DFT results

r2SCAN meta-GGA run on Si2 V2 W1 (space group P4/mbm) finished: states at the Fermi level per eV per atom of its element (V 3d) = 1.07, states at the Fermi level per eV per atom of its element (W 5d) = 0.99, states at the Fermi level per eV per atom of its element (Si 3p) = 0.062
r2SCAN meta-GGA run on Ag3 Au1 Sr4 (space group Pmm2) finished: interband ε2 (0.5 eV) = 23, interband ε2 (0.75 eV) = 43, interband ε2 (1 eV) = 25, interband ε2 (1.25 eV) = 17, interband ε2 (1.5 eV) = 12, interband ε2 (2 eV) = 8.7